Simulation summary

Na3SbSe3 (P2_13) was studied in r²SCAN+rVV10, where its theoretical bandgap energy equals 2.3 eV.
Within DFT-HSE06, ordered Mg0.875Hg0.125O (Cmmm) is found to have a theoretical bandgap energy of 2.4 eV.
Sc4CSb2N (P-3m1) was studied in DFT-r2SCAN, where its reflectivity at 450 nm equals 45 %, its reflectivity at 550 nm equals 50 %, its reflectivity at 633 nm equals 60 % and its reflectivity at 650 nm equals 61 %.
The (110) surface plane of NbTi2CN2 (I4mm) (thickness t = 10.7 Å) was studied in r²SCAN+SOC, where its E_surf equals 1.5 J m⁻².
Within DD-r²SCANH with spin-orbit coupling, TiPbCa2O6 (P2_1/c) is found to have an energy by which the lowest direct gap exceeds the band gap with the DD-r2SCANH functional of 0.25 eV.
The 121Sb Mössbauer spectrum of RhSbTe (Pca21) was studied in DFT-r2SCAN, where its Sb isomer shift δ (vs. InSb) equals -0.39 mm/s, its e²qQ for Sb equals -13.15 mm/s, its electric field gradient V_zz at Sb equals 30.0 ×10²¹ V/m² and its asymmetry parameter of the electric field gradient at Sb equals 0.02.
antimony pentaselenide (Ama2) was studied in r²SCAN+rVV10, where its ΔE_f equals -0.1 eV atom⁻¹.
Sr3CaPt (Cm) was studied in DFT-r2SCAN, where its incompressibility equals 18 GPa.